First-principles data

| Formula | Symmetry | System | Functional | Remark | Result |
|---|---|---|---|---|---|
| fcc Ag(110) on top of trigonal Li₂CeP₂(0001) | - | - | r2SCAN+rVV10 with HSE06 band edges | this method failed a lab check: a barrier's change between two metals on one substrate | barrier height Φ_Bn 0.497 eV; barrier height Φ_Bp 0.938 eV |
| orthorhombic titanium niobium phosphide (Ti₂NbP) | Cmcm, No. 63 | (130) surface plane, outermost layer P, subsurface Nb | r²SCAN | - | electron work function 4.18 eV |
| orthorhombic scandium indium sulfide (ScIn₂S₄) | Imma, No. 74 | - | r²SCAN | - | square root of the per-axis mean-square displacement (MSD) of Sc at 0 K 0.050 Å; square root of the per-axis mean-square displacement (MSD) of In at 0 K 0.043 Å; square root of the per-axis mean-square displacement (MSD) of S at 0 K 0.056 Å |
| HfCuSi2 | P4/nmm | +2.4% biaxial strain in the (001) plane, other dimensions held | PET-OMat-S (machine-learned potential) | without LO-TO splitting | maximum zone-center phonon frequency (no LO-TO splitting) 319 cm^-1 |
| SrMgZn2 | P63/mmc | - | r²SCAN | - | minimum magnesium–zinc bond distance d_min 2.70 Å; minimum strontium–zinc bond distance d_min 3.27 Å |
| Hf2Pd2Sn | P4/mbm | - | r²SCAN | - | ΔH_f -0.67 eV atom⁻¹ |
| Ca3Ag3As2Sb | P-62m | (10-10) surface, 18.7 Å film | HSE06 | doubtful: it includes the strain energy of another functional's geometry | surface energy γ 0.89 J/m² |
| cubic Al₆As₄MgSe₄ | F-43m, No. 216 | - | G₀W₀@r2SCAN (with r2SCAN's spin-orbit coupling added) | - | computed direct bandgap E_g,dir (G0W0 with SOC) 2.56 eV; computed E_g,dir − E_g (G0W0+SOC) 0.00 eV |